Computed values

## PaCe2Tl2S6 (C2/m)
r2SCAN+rVV10 results
6d orbital population per Pa atom (occupied states): 2.4
5f orbital population per Pa atom (occupied states): 1.8
occupied Pa 5f band centre relative to the VBM: -1.37 eV
3p orbital population per S atom (occupied states): 4.5
occupied S 3p band centre relative to the VBM: -3.47 eV

## TiWIr6 (P-6m2)
r²SCAN results
3d orbital population per Ti atom (occupied states): 2.9
occupied Ti 3d band centre relative to EF: -2.59 eV
5d orbital population per W atom (occupied states): 4.9
occupied W 5d band centre relative to EF: -3.78 eV
5d orbital population per Ir atom (occupied states): 7.8
occupied Ir 5d band centre relative to EF: -3.74 eV

## PuNa5O6 (C2/m)
r²SCAN results
6d orbital population per Pu atom (occupied states): 1.7
occupied Pu 6d band centre relative to the VBM: -2.92 eV
5f orbital population per Pu atom (occupied states): 4.7
occupied Pu 5f band centre relative to the VBM: -1.44 eV
2p orbital population per O atom (occupied states): 4.8
occupied O 2p band centre relative to the VBM: -1.60 eV

## SrCoP2O8 (P-1)
r2SCAN+U results
3d orbital population per Co atom (occupied states): 6.8
occupied Co 3d band centre relative to the VBM: -4.74 eV
3p orbital population per P atom (occupied states): 1.0
occupied P 3p band centre relative to the VBM: -4.86 eV
2p orbital population per O atom (occupied states): 5.0
occupied O 2p band centre relative to the VBM: -2.79 eV

## PdBaO2 (Cmcm)
r²SCAN results
5p orbital population per Ba atom (occupied states): 5.9
occupied Ba 5p band centre relative to the VBM: -11.83 eV
4d orbital population per Pd atom (occupied states): 8.6
occupied Pd 4d band centre relative to the VBM: -2.33 eV
2p orbital population per O atom (occupied states): 5.1
occupied O 2p band centre relative to the VBM: -3.15 eV

## Zr2NiAl3 (P63/mmc)
r²SCAN results
4d orbital population per Zr atom (occupied states): 3.1
occupied Zr 4d band centre relative to EF: -1.72 eV
3d orbital population per Ni atom (occupied states): 8.8
occupied Ni 3d band centre relative to EF: -1.99 eV
3p orbital population per Al atom (occupied states): 2.4
occupied Al 3p band centre relative to EF: -3.21 eV

## LaHBr2 (P63/mmc)
r2SCAN+rVV10 results
5d orbital population per La atom (occupied states): 1.8
4f orbital population per La atom (occupied states): 0.2
occupied La 4f band centre relative to the VBM: -0.82 eV
1s orbital population per H atom (occupied states): 1.1
occupied H 1s band centre relative to the VBM: -1.10 eV
4p orbital population per Br atom (occupied states): 5.3

## InNiCa (Pnma)
r²SCAN results
3d orbital population per Ni atom (occupied states): 9.0
occupied Ni 3d band centre relative to EF: -1.42 eV
5s orbital population per In atom (occupied states): 1.5
occupied In 5s band centre relative to EF: -5.66 eV
5p orbital population per In atom (occupied states): 2.8
occupied In 5p band centre relative to EF: -2.06 eV

## AuOF (R-3)
r²SCAN results
5d orbital population per Au atom (occupied states): 8.7
occupied Au 5d band centre relative to the VBM: -3.20 eV
2p orbital population per O atom (occupied states): 4.8
occupied O 2p band centre relative to the VBM: -3.66 eV
2p orbital population per F atom (occupied states): 5.6
occupied F 2p band centre relative to the VBM: -2.28 eV

## ZnLa2Se (Cmcm)
r2SCAN+rVV10 results
4p orbital population per Se atom (occupied states): 4.4
occupied Se 4p band centre relative to EF: -4.30 eV

## L21 InAu2Sc
r²SCAN results
5p orbital population per In atom (occupied states): 2.7
occupied In 5p band centre relative to EF: -3.48 eV

## Ni3NaK4F12 (Im-3m)
r2SCAN+U results
3p orbital population per K atom (occupied states): 6.0
occupied K 3p band centre relative to EF: -10.89 eV
3d orbital population per Ni atom (occupied states): 8.0
occupied Ni 3d band centre relative to EF: -2.60 eV
2p orbital population per F atom (occupied states): 5.7
occupied F 2p band centre relative to EF: -2.94 eV

## NbTaBaS6 (P3)
r2SCAN+rVV10 results
5p orbital population per Ba atom (occupied states): 6.0
occupied Ba 5p band centre relative to the VBM: -12.38 eV
5d orbital population per Ta atom (occupied states): 3.5
4d orbital population per Nb atom (occupied states): 3.7
3p orbital population per S atom (occupied states): 4.6
occupied S 3p band centre relative to the VBM: -2.42 eV

## NpRb2O4 (I4/mmm)
r2SCAN+U results
2p orbital population per O atom (occupied states): 4.7
occupied O 2p band centre relative to the VBM: -2.03 eV

## La6NiRu2 (C2/m)
r²SCAN results
4d orbital population per Ru atom (occupied states): 7.4
occupied Ru 4d band centre relative to EF: -2.10 eV

## Pt3FePa2Si4 (P-4m2)
r²SCAN results
6d orbital population per Pa atom (occupied states): 3.2
occupied Pa 6d band centre relative to EF: -3.35 eV
5f orbital population per Pa atom (occupied states): 1.7
occupied Pa 5f band centre relative to EF: -1.31 eV
3d orbital population per Fe atom (occupied states): 6.9
occupied Fe 3d band centre relative to EF: -1.91 eV

## ZrCuZn2 (F-43m)
r²SCAN results
4d orbital population per Zr atom (occupied states): 3.9
occupied Zr 4d band centre relative to EF: -2.61 eV
3d orbital population per Cu atom (occupied states): 9.7
occupied Cu 3d band centre relative to EF: -3.68 eV
3d orbital population per Zn atom (occupied states): 9.9
occupied Zn 3d band centre relative to EF: -7.82 eV

## Ca5PtAu2 (Pbam)
r²SCAN results
5d orbital population per Pt atom (occupied states): 9.6
occupied Pt 5d band centre relative to EF: -3.20 eV
5d orbital population per Au atom (occupied states): 9.9
occupied Au 5d band centre relative to EF: -4.75 eV

## CrFe2AlB4 (Pmmm)
r²SCAN results
3d orbital population per Cr atom (occupied states): 5.1
occupied Cr 3d band centre relative to EF: -3.04 eV
3d orbital population per Fe atom (occupied states): 6.9
occupied Fe 3d band centre relative to EF: -2.70 eV
3p orbital population per Al atom (occupied states): 2.2
occupied Al 3p band centre relative to EF: -4.84 eV

## LaInPO (R-3m)
r²SCAN results
5p orbital population per In atom (occupied states): 1.7
occupied In 5p band centre relative to the VBM: -3.38 eV
3p orbital population per P atom (occupied states): 3.9
occupied P 3p band centre relative to the VBM: -2.20 eV
2p orbital population per O atom (occupied states): 4.7
occupied O 2p band centre relative to the VBM: -3.62 eV

## La2PtAl (Amm2)
r²SCAN results
3p orbital population per Al atom (occupied states): 2.1
occupied Al 3p band centre relative to EF: -1.90 eV

## Sr2MgAg3Ga4 (P-4m2)
r²SCAN results
4d orbital population per Ag atom (occupied states): 9.7
occupied Ag 4d band centre relative to EF: -5.20 eV
4s orbital population per Ga atom (occupied states): 1.5
occupied Ga 4s band centre relative to EF: -6.07 eV
4p orbital population per Ga atom (occupied states): 2.7
occupied Ga 4p band centre relative to EF: -2.11 eV

## InPb2NaCl8 (P2/m)
r2SCAN+rVV10 results
3p orbital population per Cl atom (occupied states): 5.5
occupied Cl 3p band centre relative to the VBM: -1.91 eV

## Rh2NiSb (I4/mmm)
r²SCAN results
4d orbital population per Rh atom (occupied states): 8.5
occupied Rh 4d band centre relative to EF: -2.82 eV
3d orbital population per Ni atom (occupied states): 8.8
occupied Ni 3d band centre relative to EF: -1.83 eV
5s orbital population per Sb atom (occupied states): 1.5
occupied Sb 5s band centre relative to EF: -11.07 eV